Task: estimate the r2SCAN result for K2AuO2 (space group I4/mmm).
Answer: energy above hull 36 meV/atom, cohesive energy 3.22 eV/atom, density 4.91 g/cm³ and formation energy with spin-orbit coupling -1.077 eV/atom

Task: estimate the LDA result for AsOF (space group P2_1).
Answer: hole mass (harmonic mean over directions) 1.673 m_e

Q: What does r2SCAN give for LiCuSi2B12 (space group C2/m)?
A: The density is 3.01 g/cm³, the energy above competing phases is 30 meV/atom and the cohesive energy is 5.67 eV/atom.

Q: What does r2SCAN+rVV10 give for Tl3Pb2BiSe6 (space group C2/m)?
A: The width of hyperbolic range is 0.00 eV and the mean interband ε2 from 800 to 2500 nm is 8.2.

Q: What does r2SCANh give for Ag16BiAl7B8Se32 (space group P-4)?
A: The computed band gap is 1.96 eV.

Task: estimate the r2SCAN result for Pd6Au2B (space group Fm-3m).
Answer: bulk modulus 173 GPa

Q: What does G0W0@r2SCAN give for TiSnO4 (space group Cmmm)?
A: The electrons' onset of fast impact ionisation by G0W0 is 8 eV, the computed band gap by G0W0, as the ionisation rates use it is 3.70 eV, the holes' onset of fast impact ionisation by G0W0 is 6.1 eV and the lifetime of electrons 15 eV above the conduction bottom by G0W0 is 1.16 fs.

Task: estimate the r2SCAN result for the interface between a-Si0.8Al0.2O1.38N0.35 and monolayer MoS2 (remark: a learned potential made the glass; this method failed its lab check).
Answer: insulator density 2.407 g/cm³ and insulator's optical permittivity 2.462